1. KCoCrF6 (potassium cobalt chromium fluoride) [P-1]: r²SCAN+U volume of the unit cell 275.0 Å³, number of formula units Z 2
2. lithium niobate-type zinc metagermanate: hybrid DFT (HSE06) volume of the conventional unit cell (hexagonal axes, Z = 6) 284.8 Å³
3. NpSi3 (neptunium silicide) [P4/mmm]: DFT-PBEsol conventional cell volume 61.98 Å³, number of formula units Z 1
4. Rb6O5AsCl [F-43m]: r²SCAN+rVV10 cell volume V (52 atoms) 1356 Å³, volume per atom 26.07 Å³
5. BaHo2ZnO5 (barium holmium zinc oxide) [Pnma]: DFT-PBEsol unit cell volume (36 atoms) 481.7 Å³
6. Ta-Nb-Au compound Ta3Nb2Au [P4/mmm]: DFT (r2SCAN) conventional cell volume 107.2 Å³, number of formula units Z 1
7. OsBaO4Br [C2/m]: r²SCAN+rVV10 conventional cell volume (28 atoms) 623.3 Å³
8. ordered Ta1.5Nb0.5W [P4/mmm]: DFT-PBEsol unit cell volume (6 atoms) 101.2 Å³, volume per atom 16.86 Å³
9. CaBe2N2 (calcium beryllium nitride) [P4/mbm]: DFT (r2SCAN) unit cell volume 107.6 Å³, number of atoms in the cell 10, volume per atom 10.76 Å³
10. Ho2O2CN2 [P-3m1]: DFT (r2SCAN) cell volume V (Z = 1) 95.41 Å³
11. ordered Ta0.5Nb0.5N [Cm]: PET-MAD-S 1.6 (machine-learned potential) unit cell volume (24 atoms) 260.4 Å³
12. CdHg2SeTe2 [Imm2]: Stillinger-Weber (force field) volume of the unit cell 380.8 Å³, number of atoms in the cell 12
13. HgMg5S2Te4 [P3m1]: DFT-PBEsol unit cell volume 355.7 Å³, number of formula units Z 1
14. antifluorite Be2Si: SevenNet-l3i5 (machine-learned potential) volume of the conventional unit cell 147.4 Å³, number of formula units Z 4
15. ordered Hf0.5Ti0.5N [R-3m]: DFT (r2SCAN) cell volume V (hexagonal axes) 127.3 Å³, number of atoms in the cell 12
16. lithium phosphate [I-42m]: r²SCAN-L conventional cell volume (Z = 2) 151.5 Å³
17. Y-Re-Ir compound Y2Re3Ir [P6_3/mmc]: DFT (r2SCAN) unit cell volume 220.1 Å³, number of atoms in the cell 12, volume per atom 18.34 Å³
18. Sc-Rh-Zn compound Sc3Rh2Zn [P4/mmm]: DFT (r2SCAN) cell volume V 103.2 Å³, number of atoms in the cell 6
19. tungsten digermanide [I4/mmm]: SevenNet-l3i5 (machine-learned potential) cell volume V 92.69 Å³, number of formula units Z 2
20. Ti-Ta compound TiTa [Cmmm]: DFT (LDA) cell volume V (4 atoms) 66.11 Å³
21. PbInBr3 (lead indium bromide) [R-3]: DFT (r2SCAN) volume of the conventional unit cell (hexagonal axes, 30 atoms) 1172 Å³, volume per atom 39.05 Å³
22. KAlAs2S5 [P1]: DFT (r2SCAN) conventional cell volume (9 atoms) 231.8 Å³, volume per atom 25.76 Å³
23. Pb4CaSe3S2 [Cm]: PET-OMat-S (machine-learned potential) volume of the unit cell 564.9 Å³, number of atoms in the cell 20, volume per atom 28.24 Å³
24. NbSi5C4Ge2 [P3m1]: DFT (r2SCAN) unit-cell volume 164.3 Å³, number of formula units Z 1
25. ZrHf2SiO8 [I-4m2]: DFT-PBE unit cell volume (24 atoms) 296.0 Å³
26. LaCu5P3 (lanthanum copper phosphide) [Cmcm]: DFT (r2SCAN) cell volume V (36 atoms) 537.1 Å³
27. Y-Sc-Rh compound Y2Sc3Rh2 [C2/c]: DFT (r2SCAN) conventional cell volume (28 atoms) 645.4 Å³, volume per atom 23.05 Å³
28. Ca2BN2(N3) [R-3m]: DFT-PBE volume of the conventional unit cell (hexagonal axes) 378.7 Å³, number of atoms in the cell 24
29. L12 Pd3Fe [Pm-3m]: revPBE+D3 unit-cell volume 55.92 Å³, number of atoms in the cell 4
30. cubic titanium disulfide: GFN1-xTB (tight binding) unit cell volume (Z = 16) 901.5 Å³, volume per atom 18.78 Å³
31. Ti-Nb-Mo compound TiNb2Mo [F-43m]: PET-OMat-S (machine-learned potential) unit cell volume 274.2 Å³, number of atoms in the cell 16, volume per atom 17.14 Å³
32. BaPd2Sb2 (barium palladium antimonide) [P4/nmm]: DFT (r2SCAN) volume of the unit cell 245.6 Å³, number of atoms in the cell 10